Calculated properties

rock-salt ScN (space group Fm3̄m, No. 225) | DFT (LDA) | volume of the unit cell 86.82 Å³ | number of atoms in the cell 8
alpha-Bi₂SeO₅ (space group Aem2, No. 39) | SevenNet-l3i5+D3(BJ) (machine-learned potential) | volume of the unit cell 1021 Å³ | number of atoms in the cell 64 | volume per atom 15.95 Å³
Mg-Zn-Cd-In compound Mg₄ZnCd₃In₄ (space group P4̄3m, No. 215) | hybrid DFT (HSE06) | volume of the unit cell 295.7 Å³ | number of atoms in the cell 12
sodium bismuth iron fluoride Na₂Bi₂Fe₃F₁₇ (space group P1̄, No. 2) | r²SCAN+rVV10 | volume of the unit cell (24 atoms) 331.9 Å³ | volume per atom 13.83 Å³